First-principles data

We ran HSEsol on vacancy-ordered double perovskite TiCs₂Br₆ and found that its magnetic moment is 0.00 μB per formula unit.
When MnFe2O4 (R-3m) is calculated with r²SCAN+U+rVV10, the total magnetic moment per formula unit is 0.00 μB.
We ran r²SCAN+U+rVV10 on WKRb₂Cl₈ (P-1, no. 2) and found that its magnetic moment is 1.00 μB per formula unit.
We ran DFT (r2SCAN) on r-BS and found that its net moment is 0.00 μB/formula unit.